DFT results

- titanium arsenide in P63/mmc: r2SCAN+rVV10 density 5.95 g/cm³, energy above competing phases -148 meV/atom, cohesive energy 5.07 eV/atom, states at Fermi level 0.46 per eV per atom
- VMn2H2 in P-3m1: DFT-PBEsol density 7.08 g/cm³, states at Fermi level 0.54 per eV per atom
- BiOBr2 in C2/m: r2SCAN+D4 density 6.53 g/cm³, energy above competing phases 23 meV/atom
- LiLu3Co2C3 in Cccm, nonmagnetic calculation: DFT-r2SCAN density 8.82 g/cm³, cohesive energy 5.45 eV/atom, states at Fermi level 0.41 per eV per atom
- CeIrPt2B in P4mm: DFT-r2SCAN density 15.33 g/cm³, energy above competing phases 23 meV/atom, cohesive energy 6.60 eV/atom, states at Fermi level 0.34 per eV per atom
- Mg2Nb3Si3 in P63/mcm: DFT-PBE density 5.22 g/cm³, energy above competing phases 233 meV/atom, cohesive energy 4.95 eV/atom, states at Fermi level 0.56 per eV per atom
- Ba2Ca2Rh3H12 in Fmmm: DFT-PBEsol density 5.24 g/cm³, states at Fermi level 0.17 per eV per atom
- Re5RuB2 in Cm: DFT-r2SCAN density 17.87 g/cm³, energy above competing phases 12 meV/atom, cohesive energy 7.26 eV/atom, states at Fermi level 0.42 per eV per atom
- NiB7P9 in P3m1: DFT-r2SCAN density 3.30 g/cm³, cohesive energy 5.02 eV/atom, states at Fermi level 0.129 per eV per atom
- RbLiF2 in C2/c: DFT-r2SCAN density 3.47 g/cm³, energy above competing phases 7 meV/atom, cohesive energy 4.02 eV/atom
- Sc7Zr3Si6 in P-62m: DFT-r2SCAN density 4.06 g/cm³, energy above competing phases 9 meV/atom, cohesive energy 5.40 eV/atom, states at Fermi level 0.45 per eV per atom
- Cu3O2 in I-42d: DFT-r2SCAN density 5.41 g/cm³, cohesive energy 3.90 eV/atom